Computed values

We ran PBE on Hf3N7TiZr3 in I4mm and found that its unit cell volume (28 atoms) is 325.5 Å³. We ran PET-MAD-S 1.6 (machine-learned potential) on SrPb2F6 in Immm and found that its volume of the conventional unit cell is 305.7 Å³, its number of formula units Z is 2 and its volume per atom is 16.98 Å³. We ran PET-MAD-S 1.6+D3(BJ) (machine-learned potential) on Ba6ZrO8 in Fm-3m and found that its unit cell volume is 1235 Å³, its number of formula units Z is 4 and its volume per atom is 20.59 Å³. We ran LDA on Ag3CuMg2 in R-3m and found that its conventional cell volume (hexagonal axes) is 303.4 Å³ and its number of formula units Z is 3. We ran r2SCAN+U on LiCaVO4 in I212121 and found that its unit cell volume is 339.6 Å³ and its number of formula units Z is 4. We ran PET-OMat-S (machine-learned potential) on antifluorite sodium selenide and found that its unit cell volume is 322.2 Å³, its number of atoms in the cell is 12 and its volume per atom is 26.85 Å³. We ran r²SCAN on As4FeLa4O4Ru3 in P-4m2 and found that its unit-cell volume is 291.0 Å³ and its number of atoms in the cell is 16. When Ge4Nb2Sb4TaV in I4mm is calculated with r²SCAN, the volume of the conventional unit cell is 448.7 Å³, the number of formula units Z is 2 and the volume per atom is 18.70 Å³. When Cd2LaS3 in P-3m1 is calculated with PBEsol, the cell volume V is 129.7 Å³ and the number of formula units Z is 1. When monoclinic barium bismuthate in C2/m is calculated with PBE, the volume of the conventional unit cell is 341.1 Å³, the number of formula units Z is 4 and the volume per atom is 17.05 Å³. We ran r2SCAN+SOC on AlCa2LaN in P4/mmm and found that its unit cell volume (Z = 1) is 122.5 Å³. When TiCoIrAl in Pmmm is calculated with r²SCAN, the volume of the unit cell (Z = 1) is 54.12 Å³. When ScMnCo2 in P4/mmm is calculated with r²SCAN, the unit-cell volume (4 atoms) is 53.40 Å³ and the volume per atom is 13.35 Å³. We ran r²SCAN on indium sesquioxide in P-3m1 and found that its unit-cell volume is 61.75 Å³ and its number of formula units Z is 1. When AlNNbTi in P-6m2 is calculated with PBEsol, the cell volume V (8 atoms) is 107.1 Å³. When ordered Mg0.5Zn0.5Se in P3m1 is calculated with LDA, the cell volume (16 atoms) is 376.5 Å³. When EuIrGe3 in I4mm is calculated with vdW-DF3-opt2, the unit cell volume (Z = 2) is 197.2 Å³ and the volume per atom is 19.72 Å³. When Pb3Cd3STe5 in Pmmm is calculated with PBE, the cell volume V (12 atoms) is 371.1 Å³. We ran r²SCAN on hexagonal GePd2 in P-62m and found that its cell volume is 135.3 Å³ and its number of atoms in the cell is 9. When MnP-type iridium monosilicide in Pnma is calculated with r2SCAN+rVV10, the cell volume V is 112.2 Å³ and the number of atoms in the cell is 8. We ran LDA on Ga3LaPd in I-4m2 and found that its unit cell volume is 187.1 Å³ and its number of atoms in the cell is 10. We ran PBEsol+D3(BJ) on ordered In0.5Ga0.5Se in R3m and found that its unit cell volume (hexagonal axes) is 299.8 Å³, its number of atoms in the cell is 12 and its volume per atom is 24.98 Å³. We ran r²SCAN on DyPtSb in F-43m and found that its conventional cell volume is 286.3 Å³ and its number of atoms in the cell is 12. When Al12ScZr3 in P4mm is calculated with MACE-MPA-0 (machine-learned potential), the unit-cell volume (16 atoms) is 275.4 Å³.